* O4Ti5(1 3 0) slab [I4/m, tetragonal]: RPBE energy of nitrogen adsorption with the revised Perdew–Burke–Ernzerhof (RPBE) functional -2.82 eV
* AlC3Ru9Zr2 [Pmmm, orthorhombic]: RPBE energy of nitrogen adsorption with the revised Perdew–Burke–Ernzerhof (RPBE) functional -1.21 eV
* Nb38O39Ru(0 0 1) slab [Pmmm, orthorhombic]: RPBE energy of nitrogen adsorption with the revised Perdew–Burke–Ernzerhof (RPBE) functional -0.97 eV
* InLu3Ru2(0 1 0) slab [Cmcm, orthorhombic]: RPBE energy of nitrogen adsorption with the revised Perdew–Burke–Ernzerhof (RPBE) functional -0.72 eV